Calculated properties

1. Hf7Fe6Ge6H8 (space group I4/mmm): DFT-r2SCAN unit cell volume (Z = 2) 646.4 Å³, volume per atom 11.97 Å³
2. NiAgCu2 (space group R3m): EAM (force field) unit cell volume (hexagonal axes) 319.1 Å³, number of formula units Z 6
3. Ga2B2N3As (space group P3m1): r2SCAN+rVV10 unit-cell volume (8 atoms) 101.4 Å³, volume per atom 12.68 Å³
4. CaFePN (space group P4/nmm): PET-OMat-S (machine-learned potential) unit cell volume (Z = 2) 108.4 Å³
5. La2MnGa10 (space group I4/mmm): DFT-PBEsol conventional cell volume (Z = 2) 491.1 Å³, volume per atom 18.89 Å³
6. orthorhombic lanthanum vanadium trioxide: r2SCAN+U volume of the unit cell 242.8 Å³, number of formula units Z 4, volume per atom 12.14 Å³
7. dilanthanum trisulfide (space group Pnma): DFT (LDA) cell volume (20 atoms) 471.4 Å³, volume per atom 23.57 Å³
8. ScInSe2O6F2 (space group Pm): SevenNet-0 (machine-learned potential) volume of the unit cell 182.8 Å³, number of atoms in the cell 12
9. MoWO6 (space group Amm2): PET-OMAD-S (machine-learned potential) unit cell volume 224.0 Å³, number of formula units Z 2
10. Fe2MnSn (space group Cmcm): DFT-r2SCAN unit cell volume 234.4 Å³, number of atoms in the cell 16, volume per atom 14.65 Å³
11. caesium hexafluoronickelate(IV) (space group Fm-3m): DFT-PBE unit cell volume 749.6 Å³, number of atoms in the cell 36, volume per atom 20.82 Å³
12. Mn2GaC MAX phase (space group P63/mmc): DFT-r2SCAN unit cell volume 90.32 Å³, number of atoms in the cell 8
13. Ta3Nb3CN2 (space group P3m1): DFT-PBEsol unit cell volume 121.0 Å³, number of formula units Z 1, volume per atom 13.45 Å³
14. Sr2Sn4Sb3As (space group Cm): PET-OMAD-S (machine-learned potential) cell volume V (20 atoms) 607.2 Å³
15. SnPbSSe (space group R3m): PET-MAD-S 1.6 (machine-learned potential) volume of the unit cell (hexagonal axes) 325.3 Å³, number of atoms in the cell 12
16. Ni2AgCu3 (space group P4/mmm): PET-OMat-S (machine-learned potential) unit cell volume 74.41 Å³, number of formula units Z 1
17. Ca3SiO (space group Imma): DFT (LDA) unit cell volume (Z = 4) 391.9 Å³
18. scandium orthoaluminate (space group R3c): rigid-ion Morse (force field) unit cell volume (hexagonal axes) 301.2 Å³, number of formula units Z 6, volume per atom 10.04 Å³
19. Eu3Fe2Rh6B6 (space group Fmmm): PBE+U unit cell volume 914.6 Å³, number of formula units Z 4, volume per atom 13.45 Å³
20. KHI2 (space group R-3m): WC volume of the unit cell (hexagonal axes, Z = 3) 549.3 Å³
21. SrIn6Bi (space group P4/mmm): DFT-r2SCAN conventional cell volume (Z = 1) 226.2 Å³, volume per atom 28.27 Å³
22. Ba2Sr2Bi2S (space group I4/mmm): r2SCAN+rVV10 unit cell volume (14 atoms) 556.4 Å³, volume per atom 39.74 Å³
23. K2NbF4 (space group I4/mmm): DFT (LDA) cell volume V (Z = 2) 224.1 Å³
24. Be2HgZnS4 (space group Cm): SevenNet-l3i5 (machine-learned potential) unit-cell volume 298.8 Å³, number of atoms in the cell 16, volume per atom 18.68 Å³